First-principles data

Q: What does PBEsol give for Pt₃Ir (space group P4/mmm)?
A: The unit cell volume is 59.19 Å³ and the number of atoms in the cell is 4.

Task: estimate the PET-OMat-S (machine-learned potential) result for Cd₅MgS₂Te₄ (space group P3m1).
Answer: conventional cell volume (12 atoms) 388.6 Å³ and volume per atom 32.38 Å³

Task: estimate the PBEsol result for TaSiAs (space group P4/nmm).
Answer: cell volume 95.25 Å³ and number of formula units Z 2

Q: What does PBEsol give for InZn₂CuSr (space group Imm2)?
A: The unit-cell volume is 204.9 Å³ and the number of atoms in the cell is 10.

Q: What does LDA give for BaMgAl2Ga (space group F222)?
A: The cell volume V is 467.2 Å³ and the number of atoms in the cell is 20.

Task: estimate the PET-MAD-S 1.6 (machine-learned potential) result for Tl₂KRbBr₂Cl₂ (space group P2/m).
Answer: unit-cell volume (8 atoms) 288.6 Å³ and volume per atom 36.08 Å³

Task: estimate the r2SCAN+D3(BJ) result for C₅H₄Br₂OS₂ (space group C2/c).
Answer: unit cell volume (Z = 4) 831.3 Å³

Q: What does r2SCANh give for Y₃NTe₃ (space group P2₁/c)?
A: The volume of the unit cell is 797.2 Å³ and the number of atoms in the cell is 28.

Q: What does PBEsol give for PtTa (space group Pmma)?
A: The unit cell volume is 63.79 Å³, the number of atoms in the cell is 4 and the volume per atom is 15.95 Å³.

Task: estimate the r2SCANh result for Al₁₁InAg₁₂Se₁₂S₁₂ (space group P1).
Answer: cell volume V 1107 Å³, number of atoms in the cell 48 and volume per atom 23.06 Å³

Q: What does r2SCAN give for Au₂ThP₂ (space group P-3m1)?
A: The conventional cell volume (5 atoms) is 104.2 Å³ and the volume per atom is 20.84 Å³.

Task: estimate the HSE06 result for Pd₈Zr₃La₃ (space group R3).
Answer: unit cell volume (hexagonal axes) 871.3 Å³, number of atoms in the cell 42 and volume per atom 20.75 Å³